Calculated properties

[r2SCAN+rVV10] Cu2ZnGeTe4 [I-42m, #121], lanthanum dissolved at low concentration (remark: it replaces Ge): enthalpy of solution at saturation = 2.15 eV, volume change = 13.8 Å³ per solute atom
[r2SCAN] LaAg2Si2 [I4/mmm, #139]: free-carrier plasma energy without interband screening = 4.33 eV, lowest of the three principal unscreened plasma energies = 4.25 eV, lowest bulk plasmon energy = 13.48 eV, fraction of incident sunlight absorbed by an opaque specimen = 48 %, visible light transmittance of a 10 nm film = 29 %, spectral width of the indefinite-permittivity range = 0.00 eV